DFT results

Ca6Co3RhO12 [P-1] | r²SCAN+U | dNN(Co–O): 1.92 angstrom | dNN(Rh–O): 1.94 angstrom | dNN(Ca–O): 2.32 angstrom
CaBiCr2O6 [Pmn21] | r²SCAN+U | logarithmic volume derivative of the magnetic moment: 0.66 | K: 189 GPa
ordered InAs0.75P0.25 [Pmm2], carbon incorporated on the arsenic sublattice (CAs), at (x, y, z) = (0, 0.25, 0.75), Wyckoff 2g | HSE06 hybrid DFT | (0/-1) thermodynamic transition level above the valence band edge: 0.02 eV | (0/-1) thermodynamic transition level below the conduction band edge: 0.62 eV
Y5BiTe4 [Immm] | r²SCAN+rVV10 | color coordinate L*: 52 | CIELAB a* (+ red, − green): -1 | b*: -8 | C*: 8
Y6P5F [C2/m] | r2SCAN meta-GGA | Y 4d partial density of states at the Fermi level per eV per Y atom: 0.45 | P 3p partial density of states at the Fermi level per eV per P atom: 0.063 | F 2p partial density of states at the Fermi level per eV per F atom: 0.033
ReH6Cl12 [P-1] | HSE06 hybrid DFT | maximum absolute local magnetic moment on Re (atomic-sphere integration): 0.60 Bohr magnetons
RuInSn2 [Cmcm] | r2SCAN meta-GGA | Sn 5s PDOS per atom integrated over occupied states: 1.3 | occupied Sn 5s band center relative to the Fermi level: -7.59 eV | Sn 5p PDOS per atom integrated over occupied states: 2.5 | occupied Sn 5p band center relative to the Fermi level: -3.71 eV
MnFe2Ti3(PO4)6 [P1] | r²SCAN+U shifted to the HSE06 gap | n∞: 1.84 | high-frequency relative permittivity: 3.37 | refractive index n (λ = 589 nm): 1.91 | birefringence in the long-wavelength limit: 0.033 | double refraction for 589 nm light: 0.043 | direct absorption edge (α = 1 μm⁻¹): 2.46 eV
MgV4GaC2 [P-6m2] | r2SCAN meta-GGA | absolute value of eQV_zz/h at the gallium nucleus: 55.0 MHz | max. NQR freq. (Ga): 27.5 MHz | EFG Vzz (C): 0.17 ×10²¹ V/m² | asymmetry parameter η of the C EFG tensor: 0.00
Sc2Zr4Ti [R3m] | r2SCAN meta-GGA | EFG Vzz (Ti): 2.02 ×10²¹ V/m² | asymmetry parameter η of the Ti EFG tensor: 0.00 | absolute value of eQV_zz/h at the titanium nucleus: 12.1 MHz | max. NQR freq. (Ti): 2.59 MHz
Pb2ScO3F [P4/nmm] | SevenNet-l3i5 (machine-learned potential) | frequency of the lowest Γ-point optical mode (negative values denote imaginary frequencies): -119.7 cm^-1
IrRh6Zn [P4/mmm], neutral zinc vacancy defect (VZn), 32-atom simulation cell | r2SCAN meta-GGA | density of electronic states g(E) within roughly 0.4 eV on either side of the Fermi level: 1.071 states/eV per atom
Rb2O2H2SeCl4 [Cmc21] | r2SCAN meta-GGA | elastic stiffness constant C44: 10.5 GPa | elastic stiffness constant C55: 6.9 GPa | elastic stiffness constant C66: 11.0 GPa
Y2WMo [P4mm] | PET-OMat-S (machine-learned potential) | frequency of the lowest Γ-point optical mode (negative values denote imaginary frequencies): 68.56 cm^-1
Be3CdSe2Te2 [Fmm2] | DFT (PBEsol) | average ε∞: 7.404 | zero-frequency electronic refractive index (directional average): 2.721
Ta6PtIn [Pm-3] | r2SCAN meta-GGA | interband contribution to ε2 at 3 eV: 18 | interband contribution to ε2 at 5 eV: 12
Ru(11-20)/1L MoSSe (S side down) contact | r²SCAN+rVV10 with HSE06 band edges (remark: this method failed a lab check: a barrier's change between two contacts, against spectra) | n-SBH: 0.87 eV | p-SBH: 1.077 eV
NiGeP3 [Cc] | r2SCAN meta-GGA | elastic stiffness constant C46: -7.0 GPa
(110) chalcopyrite AgInTe2 surface, terminated by AgInTe2 over AgInTe2, from the bulk band edges | r²SCAN+rVV10 | surface EA: 4.61 eV
ZnBeSe2 [I-42d] | r2SCAN meta-GGA (remark: signs depend on the cell's orientation) | piezoelectric constant e14: -0.08 C/m2 | piezoelectric constant e36: -0.11 C/m2
(100) Hf3NiGe2 surface [Pnma], thickness t = 15.9 Å | r2SCAN meta-GGA | density of electronic states g(E) within roughly 0.2 eV on either side of the Fermi level: 0.587 states/eV per atom
Mg3Pt12Sn [P4/mmm] | r2SCAN meta-GGA | Pt 5d partial density of states at the Fermi level per eV per Pt atom: 0.87 | Sn 5s partial density of states at the Fermi level per eV per Sn atom: 0.047 | Sn 5p partial density of states at the Fermi level per eV per Sn atom: 0.12
AgTe2Se [R3m] | r²SCAN+rVV10 | EFG Vzz (Ag): 1.86 ×10²¹ V/m² | asymmetry parameter η of the Ag EFG tensor: 0.00 | EFG Vzz (Se): 2.67 ×10²¹ V/m² | asymmetry parameter η of the Se EFG tensor: 0.00
MnF3 [Pbam] | r²SCAN+U | magnetic Curie temperature: 208 K | T_ord (mean field): 319 K | paramagnetic Curie–Weiss temperature: 319 K | magnon bandwidth: 88 meV | stiffness constant D in the magnon dispersion E = Dq²: 77 meV Å² | Aex: 2.2 pJ/m; vs measured: MnF3 (C2/c): Curie-Weiss temperature 8 K